## HP-Bi2O3 in P31c
r2SCANh results
remark: with spin-orbit coupling
ΔE vs. competing phases: 49 meV atom⁻¹